DFT results

Calculations on tetragonal ZnNi4Sr2Sb3 (P-4m2) with DFT-r2SCAN yield a Vzz at the Sr nucleus of 0.53 ×10²¹ V/m², a Sr quadrupolar asymmetry parameter ηQ of 0.69, a Sr quadrupolar coupling magnitude of 3.88 MHz, a highest ν_NQR(Sr) of 0.620 MHz, a Vzz at the Zn nucleus of 2.99 ×10²¹ V/m² and a Zn quadrupolar asymmetry parameter ηQ of 0.00.
Calculations on Tl2ThTe3 (C2/m) with r²SCAN+rVV10 yield a Vzz at the Th nucleus of -2.52 ×10²¹ V/m², a Th quadrupolar asymmetry parameter ηQ of 0.28, a Th quadrupolar coupling magnitude of 190 MHz and a highest ν_NQR(Th) of 56.0 MHz.
Calculations on Sc3O3N (P21/m) with DFT-r2SCAN yield a Vzz at the N nucleus of 1.47 ×10²¹ V/m², a N quadrupolar asymmetry parameter ηQ of 0.45, a N quadrupolar coupling magnitude of 0.728 MHz and a highest ν_NQR(N) of 0.628 MHz.
With DFT-r2SCAN, we obtain for hexagonal Mg6Sr2Si3 (P-62m) a Vzz at the Sr nucleus of -1.24 ×10²¹ V/m², a Sr quadrupolar asymmetry parameter ηQ of 0.00, a Sr quadrupolar coupling magnitude of 9.17 MHz, a highest ν_NQR(Sr) of 1.53 MHz, a Vzz at the Si nucleus of -1.62 ×10²¹ V/m² and a Si quadrupolar asymmetry parameter ηQ of 0.86.
With DFT-r2SCAN, we obtain for hexagonal In3Ag2RhMg3 (P-62m) a Vzz at the Mg nucleus of 0.45 ×10²¹ V/m², a Mg quadrupolar asymmetry parameter ηQ of 0.55, a Mg quadrupolar coupling magnitude of 2.19 MHz, a highest ν_NQR(Mg) of 0.624 MHz, a Vzz at the Rh nucleus of 4.52 ×10²¹ V/m² and a Rh quadrupolar asymmetry parameter ηQ of 0.00.
With r²SCAN+U, we obtain for monoclinic PtNiY2O6 (P21/c) a Vzz at the Y nucleus of -8.44 ×10²¹ V/m², an Y quadrupolar asymmetry parameter ηQ of 0.46, a Vzz at the Ni nucleus of -1.84 ×10²¹ V/m², a Ni quadrupolar asymmetry parameter ηQ of 0.50, a Ni quadrupolar coupling magnitude of 7.22 MHz and a highest ν_NQR(Ni) of 3.76 MHz.
Calculations on orthorhombic CuSr2O3 (Immm) with DFT-r2SCAN yield a Vzz at the Sr nucleus of -1.61 ×10²¹ V/m², a Sr quadrupolar asymmetry parameter ηQ of 0.34, a Sr quadrupolar coupling magnitude of 11.9 MHz, a highest ν_NQR(Sr) of 1.96 MHz, a Vzz at the Cu nucleus of -2.05 ×10²¹ V/m² and a Cu quadrupolar asymmetry parameter ηQ of 0.79.
With DFT-r2SCAN, we obtain for CuNi2Se4 (Cmmm) a Vzz at the Cu nucleus of -0.95 ×10²¹ V/m², a Cu quadrupolar asymmetry parameter ηQ of 0.47, a Cu quadrupolar coupling magnitude of 5.06 MHz and a highest ν_NQR(Cu) of 2.62 MHz.
With DFT-r2SCAN, we obtain for tetragonal Zn5Sc4Ba (P4/mmm) a Vzz at the Ba nucleus of -24.1 ×10²¹ V/m², a Ba quadrupolar asymmetry parameter ηQ of 0.00, a Ba quadrupolar coupling magnitude of 137 MHz and a highest ν_NQR(Ba) of 68.7 MHz.
Calculations on orthorhombic AgF2 (Pbcn) with r²SCAN+rVV10 yield a Vzz at the Ag nucleus of -15.0 ×10²¹ V/m² and an Ag quadrupolar asymmetry parameter ηQ of 0.18.
With DFT-r2SCAN, we obtain for orthorhombic In4PtNiSr2 (Amm2) a Vzz at the Ni nucleus of -2.08 ×10²¹ V/m², a Ni quadrupolar coupling magnitude of 8.16 MHz and a highest ν_NQR(Ni) of 4.09 MHz.
Calculations on orthorhombic ZrAt2Br (Cmcm) with r²SCAN+rVV10 yield a Vzz at the Br nucleus of -9.31 ×10²¹ V/m², a Br quadrupolar asymmetry parameter ηQ of 0.66, a Br quadrupolar coupling magnitude of 69.5 MHz and a highest ν_NQR(Br) of 37.2 MHz.
With DFT-r2SCAN, we obtain for rhombohedral Au3Mg4As (R-3m) a Vzz at the As nucleus of -2.02 ×10²¹ V/m², an As quadrupolar asymmetry parameter ηQ of 0.00, an As quadrupolar coupling magnitude of 15.2 MHz and a highest ν_NQR(As) of 7.61 MHz.
With DFT-r2SCAN, we obtain for rhombohedral GaZnMg6Ba2 (R-3m) a Vzz at the Ba nucleus of -6.06 ×10²¹ V/m², a Ba quadrupolar asymmetry parameter ηQ of 0.00, a Ba quadrupolar coupling magnitude of 34.6 MHz, a highest ν_NQR(Ba) of 17.3 MHz, a Vzz at the Mg nucleus of -1.66 ×10²¹ V/m² and a Mg quadrupolar asymmetry parameter ηQ of 0.28.
Calculations on hexagonal Ni3BaS3 (P63/m) with DFT-r2SCAN yield a Vzz at the Ba nucleus of 8.06 ×10²¹ V/m², a Ba quadrupolar asymmetry parameter ηQ of 0.00, a Ba quadrupolar coupling magnitude of 46.0 MHz, a highest ν_NQR(Ba) of 23.0 MHz, a Vzz at the Ni nucleus of -4.75 ×10²¹ V/m² and a Ni quadrupolar asymmetry parameter ηQ of 0.40.
With DFT-r2SCAN, we obtain for monoclinic Zn4CuFe (C2/m) a Vzz at the Fe nucleus of -4.44 ×10²¹ V/m², a Fe quadrupolar asymmetry parameter ηQ of 0.47, a Vzz at the Cu nucleus of -1.54 ×10²¹ V/m², a Cu quadrupolar asymmetry parameter ηQ of 0.61, a Cu quadrupolar coupling magnitude of 8.17 MHz and a highest ν_NQR(Cu) of 4.33 MHz.
Calculations on tetragonal Ga2AgNb (P4/mmm) with DFT-r2SCAN yield a Vzz at the Nb nucleus of -0.02 ×10²¹ V/m², a Vzz at the Ag nucleus of 9.62 ×10²¹ V/m², an Ag quadrupolar asymmetry parameter ηQ of 0.00, a Vzz at the Ga nucleus of 9.42 ×10²¹ V/m², a Ga quadrupolar asymmetry parameter ηQ of 0.42 and a Ga quadrupolar coupling magnitude of 38.9 MHz.
With r²SCAN+rVV10, we obtain for Na3AlTe3 (P21/c) a Vzz at the Al nucleus of 1.26 ×10²¹ V/m², an Al quadrupolar asymmetry parameter ηQ of 0.83, an Al quadrupolar coupling magnitude of 4.48 MHz and a highest ν_NQR(Al) of 1.22 MHz.
With DFT-r2SCAN, we obtain for tetragonal Pd2NiSc3 (P4/mmm) a Vzz at the Ni nucleus of 0.70 ×10²¹ V/m², a Ni quadrupolar asymmetry parameter ηQ of 0.00, a Ni quadrupolar coupling magnitude of 2.75 MHz, a highest ν_NQR(Ni) of 1.38 MHz, a Vzz at the Pd nucleus of -0.66 ×10²¹ V/m² and a Pd quadrupolar asymmetry parameter ηQ of 0.00.
Calculations on CdTiO3 (Pna21) with DFT-r2SCAN yield a Vzz at the Cd nucleus of -5.52 ×10²¹ V/m², a Cd quadrupolar asymmetry parameter ηQ of 0.59, a Vzz at the Ti nucleus of -0.77 ×10²¹ V/m², a Ti quadrupolar asymmetry parameter ηQ of 0.97, a Ti quadrupolar coupling magnitude of 4.61 MHz and a highest ν_NQR(Ti) of 0.888 MHz.
Calculations on tetragonal Sn3Ni12Te (P4/mmm) with DFT-r2SCAN yield a Vzz at the Te nucleus of 4.70 ×10²¹ V/m² and a Te quadrupolar asymmetry parameter ηQ of 0.00.
Calculations on tetragonal CuAg2SiSe4 (I-4) with DFT-r2SCAN yield a Vzz at the Cu nucleus of -0.57 ×10²¹ V/m², a Cu quadrupolar asymmetry parameter ηQ of 0.00, a Cu quadrupolar coupling magnitude of 3.05 MHz, a highest ν_NQR(Cu) of 1.53 MHz, a Vzz at the Si nucleus of 0.00 ×10²¹ V/m² and a Vzz at the Se nucleus of 22.0 ×10²¹ V/m².
With r²SCAN+rVV10, we obtain for trigonal Nb3SeIBr3Cl3 (P3m1) a Vzz at the Nb nucleus of -9.82 ×10²¹ V/m², a Nb quadrupolar asymmetry parameter ηQ of 0.08, a Nb quadrupolar coupling magnitude of 76.0 MHz, a highest ν_NQR(Nb) of 12.7 MHz, a Vzz at the Se nucleus of -2.46 ×10²¹ V/m² and a Se quadrupolar asymmetry parameter ηQ of 0.00.
Calculations on Li2AgAuI4 (I-42m) with r²SCAN+rVV10 yield a Vzz at the I nucleus of 19.1 ×10²¹ V/m², an I quadrupolar asymmetry parameter ηQ of 0.67, an I quadrupolar coupling magnitude of 317 MHz and a highest ν_NQR(I) of 88.6 MHz.